Calculated properties

monoclinic Zr2Pd2Ga3 (space group C2/m, #12) by r2SCAN -> Zr 4d orbital occupancy per atom 2.9, Zr 4d-band center vs. EF (occupied states) -2.15 eV, Pd 4d orbital occupancy per atom 9.2, Pd 4d-band center vs. EF (occupied states) -3.67 eV, Ga 4s orbital occupancy per atom 1.0, Ga 4s-band center vs. EF (occupied states) -7.28 eV
triclinic Fr3Te2Se2 (space group P-1, #2) by r²SCAN+rVV10 -> average atomic basin volume of francium from Bader analysis 44.6 Å³, average atomic basin volume of tellurium from Bader analysis 49.4 Å³, average atomic basin volume of selenium from Bader analysis 40.3 Å³
AlB2-type TiB2, ε_biax = +1.2% in the (10-10) plane by PET-MAD-S 1.6 (machine-learned potential) -> softest optical mode frequency at q = 0 (negative if unstable) 471.1 cm⁻¹
cubic Mn3IrGe (space group P2_13, #198), W in dilute solid solution by r2SCAN (remark: it replaces Mn; with a chemical potential of -0.2 eV for the replaced atom) -> heat of solution with respect to the pure elemental solute 0.99 eV
tetragonal Zr10RhSb5 (space group I422, #97) by r2SCAN -> mean atoms-in-molecules (AIM) charge on Zr 1.03 e, mean atoms-in-molecules (AIM) charge on Rh -1.98 e, mean atoms-in-molecules (AIM) charge on Sb -1.67 e
tetragonal LiPaAsO (space group P4/nmm, #129) by r2SCAN -> unscreened Drude ħω_p 1.08 eV, unscreened plasma energy (minimum over polarisation directions) 1.02 eV, lowest plasmon frequency 16.09 eV, total solar absorptance of an opaque surface 66 %, luminous transmittance of a 10 nm thick film 47 %, hyperbolic bandwidth 0.00 eV
La5PSe4 (space group I4/mmm) by r²SCAN+rVV10 -> 400–700 nm absorption cross section per volume of a sphere in water in the small-particle limit 19 μm²/μm³, 700–1350 nm absorption cross section per volume of a sphere in water in the small-particle limit 27 μm²/μm³
monoclinic VWO5 (space group C2/c, #15) by r2SCAN -> volumetric mass density 5.252 g/cm³, avg. NN distance rNN 1.779 Å, a-axis lattice constant 7.668 Å, b-axis length 7.921 Å, cell length c 7.430 Å, ∠(a, c) of the conventional cell 118.1 deg
rhombohedral CoCr2TiO6 (space group R3, #146) by r²SCAN+U -> elastic tensor component C15 1.5 GPa
orthorhombic TiSnO4(110) surface (space group Cmmm, #65), top layer O, then Sn, from the bulk band edges by HSE06 -> surface electron affinity 5.86 eV
rhombohedral LaMgPd4Sn2 (space group R-3m, #166), 119Sn Mössbauer spectrum by r2SCAN -> Sn IS vs. CaSnO3 or SnO2 1.59 mm/s, Sn Mössbauer ΔEQ -0.31 mm/s, Vzz at the Sn nucleus 3.72 ×10²¹ V/m², asymmetry parameter η of the Sn EFG tensor 0.00
a-Zr0.77Al0.23O1.191N0.463 by r²SCAN+rVV10 (remark: a learned potential made the glass) -> harmonic cV at 500 K 0.572 J/(g K), harmonic cV at 600 K 0.593 J/(g K)